Simulation summary

We ran r2SCAN-L on Fe6GaSi (P-6m2, #187) and found that its unit-cell volume is 92.95 Å³ and its number of formula units Z is 1.